Computed values

| Compound | Space group | Method | Result |
|---|---|---|---|
| Ti3TaCN | No. 38 | GGA-PBEsol | unit cell volume (Z = 2) 152.1 Å³ |
| Ag2In2SeSTe2 | No. 1 | GGA-PBEsol | unit cell volume 231.9 Å³; number of formula units Z 1 |
| YGa3(BO3)3(OH)3 | R3 | r²SCAN | unit cell volume (hexagonal axes, Z = 3) 590.0 Å³ |
| potassium thallium neptunium oxide (KTl2Np3O12) | No. 166 | r²SCAN | unit cell volume (hexagonal axes) 939.6 Å³; number of atoms in the cell 54; volume per atom 17.40 Å³ |